Calculated properties

formula	symmetry	theory	result
CsKHf2Te4	Pm	HISS	conventional cell volume 260.3 Å³; number of formula units Z 1
cubic Pt12SnPb3	Im-3m	vdW-DF2	cell volume V 625.8 Å³; number of formula units Z 2
Eu4Ir7As6	Im-3m	PBE+U	unit cell volume (34 atoms) 631.0 Å³; volume per atom 18.56 Å³
monoclinic HfSi2	P2_1/m	r2SCAN meta-GGA	unit-cell volume (Z = 2) 97.15 Å³
HfZr3O8	P-4m2	DFT (PBE)	unit cell volume (12 atoms) 137.9 Å³
orthorhombic Ni3Rh13	Amm2	r2SCAN meta-GGA	unit cell volume 424.6 Å³; number of atoms in the cell 32
monoclinic HfAu4Cd	C2/m	r2SCAN meta-GGA	volume of the unit cell (Z = 2) 222.5 Å³
monoclinic KTlSn2F6	C2/c	r2SCAN meta-GGA	volume of the unit cell (40 atoms) 808.8 Å³; volume per atom 20.22 Å³